Simulation summary

## GaNbO4 (space group No. 216), -0.75% uniaxial strain along [110]
HSE06+BSE results
ground-state direct-exciton binding energy: 2.550 eV
energy of the first bright exciton: 4.267 eV
589 nm refractive index with excitonic contributions included: 1.678

## ZnCoO2 (space group R3m)
r2SCAN+U results
largest atomic magnetic moment: 2.46 μ_B
μ_0M: 0.00 T
energy advantage of parallel spin alignment over the best alternative arrangement: -42.3 meV per magnetic atom

## TiNb11 (space group No. 71), at 8 GPa
r2SCAN results
electronic density of states near the Fermi level (within about 0.4 eV): 1.341 states/eV per atom

## Hf2Ta2C3N (space group Pmmm)
PBEsol results
volume per atom: 11 A^3/atom